We ran DFT (r2SCAN) on La2MgPt6B (space group R-3m) and found that its La-site V_zz is 5.39 ×10²¹ V/m², its η of the EFG at La is 0.00, its abs(C_Q) for La is 26.8 MHz, its highest ν_NQR(La) is 5.75 MHz, its Mg-site V_zz is -3.86 ×10²¹ V/m² and its η of the EFG at Mg is 0.00.
When scandium substituting for magnesium (ScMg) in CsMgH3 (space group R-3m) (Wyck. 6c, x/a = 0, y/b = 0, z/c = 0.38) is calculated with r2SCAN with HSE06 band edges, the unpaired electron count at charge +1 is 0.00 and the unpaired electron count at charge 0 is 1.